Calculated properties

compound  symmetry  functional  energy of mixing ΔE_mix (reference states: TiMnAl₂ and TiMnGa₂, both in space group P4/mmm) [meV per atom]  Hill-averaged Poisson ratio  polycrystalline longitudinal elastic wave velocity vl [km/s]  polycrystalline transverse sound velocity [km/s]  Debye temperature from elastic constants [K]
Ti₂Mn₂AlGa₃  No. 107  PBEsol  -2.886  0.261  5.964  3.391  466.0